DFT results

CoNi₂Zn (Fm-3m, no. 225)
functional: r²SCAN
unit-cell volume: 181.3 Å³
number of formula units Z: 4

Sc₄Ag₄AlGa₃ (Imm2, no. 44)
functional: HSE06
unit-cell volume (24 atoms): 449.4 Å³

Na₂TaNbO₆ (Fm-3m, no. 225)
functional: SevenNet-l3i5 (machine-learned potential)
unit-cell volume: 510.5 Å³
number of formula units Z: 4

LaRhTe (P6₃/mmc, no. 194)
functional: r²SCAN
unit-cell volume: 147.6 Å³
number of atoms in the cell: 6
volume per atom: 24.60 Å³

BaMg₂Pd (Cmcm, no. 63)
functional: r²SCAN
unit-cell volume (Z = 4): 438.7 Å³

Ca₃TaO₄ (P2/c, no. 13)
functional: GGA-PBEsol
unit-cell volume: 196.5 Å³
number of atoms in the cell: 16
volume per atom: 12.28 Å³

Na₂In₂Se₃Te (C2, no. 5)
functional: r2SCAN+D3(BJ)-ATM
unit-cell volume: 501.3 Å³
number of formula units Z: 2

Fe₄Co₂PtNi (C2/m, no. 12)
functional: GGA-PBE
unit-cell volume: 192.8 Å³
number of atoms in the cell: 16